DFT results

A Gd dopant on a Cu site (Gd_Cu) in Cu2AlBS4 in I-4 (site 2c at 0 0.5 0.25, in the growth that favours it most) was studied in r2SCAN with HSE06 band edges, where its defect formation energy at the valence band maximum (q = +1) equals 2.87 eV, its defect formation energy at the valence band maximum (q = 0) equals 5.09 eV, its defect formation energy at the valence band maximum (q = -1) equals 7.90 eV and its defect formation energy at the valence band maximum (q = -2) equals 10.74 eV.

Within DFT-r2SCAN, Pd3Cu2Au3 in Pmmm is found to have a reflectance at a wavelength of 450 nm of 51 %, a reflectance at a wavelength of 550 nm of 58 %, a reflectance at a wavelength of 633 nm of 62 % and a reflectance at a wavelength of 650 nm of 63 %.

Within DFT-r2SCAN, Ca5Au2Ge2 in Cmce is found to have a Ca 3d PDOS at E_F (states/eV/Ca atom) of 0.41, an Au 5d PDOS at E_F (states/eV/Au atom) of 0.019, a Ge 4s PDOS at E_F (states/eV/Ge atom) of 0.024 and a Ge 4p PDOS at E_F (states/eV/Ge atom) of 0.33.

Cs2PbCl2At2 in I4/mmm was studied in DFT-PBEsol, where its wavenumber of the lowest-lying optical phonon at the Brillouin zone centre (negative if imaginary) equals 19.37 1/cm, its average high-frequency dielectric constant equals 4.131 and its direction-averaged n(0) equals 2.033.